Q: What does r²SCAN give for Y5N (#166)?
A: The F_vib(50 K) is 29 meV per atom, the F_vib(100 K) is 25 meV per atom, the F_vib(200 K) is 4 meV per atom, the F_vib(298 K) is -27 meV per atom, the F_vib(600 K) is -168 meV per atom and the F_vib(1000 K) is -413 meV per atom.

Task: estimate the r2SCAN+U result for GaCrMoO6 (#102).
Answer: F_vib(50 K) 74 meV per atom, F_vib(100 K) 73 meV per atom, F_vib(200 K) 66 meV per atom, F_vib(298 K) 53 meV per atom, F_vib(600 K) -22 meV per atom and F_vib(1000 K) -176 meV per atom

Q: What does r2SCAN+rVV10 give for Sc2GeBr2 (R-3m)?
A: The F_vib(50 K) is 29 meV per atom, the F_vib(100 K) is 25 meV per atom, the F_vib(200 K) is 6 meV per atom, the F_vib(298 K) is -25 meV per atom, the F_vib(600 K) is -161 meV per atom and the F_vib(1000 K) is -402 meV per atom.

Task: estimate the r2SCAN+rVV10 result for Sr2Ca2SbAsO (#107).
Answer: F_vib(50 K) 30 meV per atom, F_vib(100 K) 26 meV per atom, F_vib(200 K) 6 meV per atom, F_vib(298 K) -25 meV per atom, F_vib(600 K) -163 meV per atom and F_vib(1000 K) -405 meV per atom

Task: estimate the r²SCAN result for ZnRu2O6 (P321).
Answer: F_vib(50 K) 70 meV per atom, F_vib(100 K) 69 meV per atom, F_vib(200 K) 62 meV per atom, F_vib(298 K) 49 meV per atom, F_vib(600 K) -28 meV per atom and F_vib(1000 K) -186 meV per atom

Q: What does r2SCAN+U give for Mg2SnVO6 (P1)?
A: The F_vib(50 K) is 73 meV per atom, the F_vib(100 K) is 72 meV per atom, the F_vib(200 K) is 66 meV per atom, the F_vib(298 K) is 53 meV per atom, the F_vib(600 K) is -20 meV per atom and the F_vib(1000 K) is -173 meV per atom.

Q: What does r²SCAN give for La3Si2O8Cl (#15)?
A: The F_vib(50 K) is 71 meV per atom, the F_vib(100 K) is 69 meV per atom, the F_vib(200 K) is 58 meV per atom, the F_vib(298 K) is 39 meV per atom, the F_vib(600 K) is -53 meV per atom and the F_vib(1000 K) is -228 meV per atom.

Q: What does r2SCAN+rVV10 give for TeF4 (#19)?
A: The F_vib(50 K) is 50 meV per atom, the F_vib(100 K) is 47 meV per atom, the F_vib(200 K) is 32 meV per atom, the F_vib(600 K) is -105 meV per atom and the F_vib(1000 K) is -312 meV per atom.

Task: estimate the r²SCAN result for ordered MgSe0.8S0.2 (#71).
Answer: F_vib(50 K) 33 meV per atom, F_vib(100 K) 30 meV per atom, F_vib(200 K) 13 meV per atom, F_vib(298 K) -15 meV per atom, F_vib(600 K) -142 meV per atom and F_vib(1000 K) -370 meV per atom

Task: estimate the r2SCAN+U result for MnFeSbO6 (#102).
Answer: F_vib(50 K) 76 meV per atom, F_vib(100 K) 75 meV per atom, F_vib(200 K) 69 meV per atom, F_vib(298 K) 57 meV per atom, F_vib(600 K) -16 meV per atom and F_vib(1000 K) -167 meV per atom

Task: estimate the r²SCAN result for Y(HCO2)3 (#160).
Answer: F_vib(50 K) 157 meV per atom, F_vib(100 K) 156 meV per atom, F_vib(200 K) 149 meV per atom, F_vib(298 K) 136 meV per atom, F_vib(600 K) 72 meV per atom and F_vib(1000 K) -55 meV per atom

Task: estimate the r²SCAN result for BaMg2FeH8 (#164).
Answer: F_vib(50 K) 144 meV per atom, F_vib(100 K) 143 meV per atom, F_vib(200 K) 137 meV per atom, F_vib(298 K) 127 meV per atom, F_vib(600 K) 73 meV per atom and F_vib(1000 K) -43 meV per atom